[r2SCAN+rVV10] lanthanum tritelluride (Cmcm, orthorhombic): net spin moment = 0.00 μB per atom
[r²SCAN] NaLi₂Pd₃ intermetallic (R3m, rhombohedral): net spin moment = 0.00 μB per atom
[r2SCANh] CaZn2As2 (P-3m1): net spin moment = 0.00 μB per atom
[r²SCAN] ordered SmMg₁.₅Cd₀.₅ (P3̄m1, trigonal) (remark: 4f moments left out): net spin moment = 0.00 μB per atom
[HSE] Ba₂PtO₃ (barium platinum oxide) (Immm, orthorhombic): net spin moment = 0.00 μB per atom
[r2SCAN+rVV10] CaVP₂Se₆ (R3, rhombohedral) (remark: the magnetic order is undecided): net spin moment = 0.30 μB per atom
[r²SCAN] Ba2Ag2O (P-3m1): net spin moment = 0.00 μB per atom
[r²SCAN] UNi4B (P6/mmm) (remark: the magnetic order is undecided): net spin moment = 0.29 μB per atom
[r2SCAN+rVV10] Pb₃Bi₂Sn₃S₉ (lead bismuth tin sulfide) (R3m, rhombohedral): net spin moment = 0.00 μB per atom
[GGA-PBE] V5Pt (P-3m1): net spin moment = 0.00 μB per atom
[r²SCAN] AgMnF₃ (silver manganese fluoride) (Pm3̄m, cubic) (remark: not the ground state): net spin moment = 0.00 μB per atom
[r2SCAN+rVV10] LiGe₂P₂ (R3̄m, rhombohedral): net spin moment = 0.00 μB per atom